Formula	Symmetry	Functional	Result
Lu3CuO5	P21/c	r²SCAN	unit-cell volume 513.0 Å³; number of atoms in the cell 36
tetragonal TiBeC	P4/nmm	GGA-PBE	unit-cell volume (6 atoms) 52.08 Å³
GaBP2	I-42d	r²SCAN	unit-cell volume (16 atoms) 247.4 Å³
hexagonal BN	P63/mmc	rVV10	unit-cell volume 36.67 Å³; number of formula units Z 2; volume per atom 9.168 Å³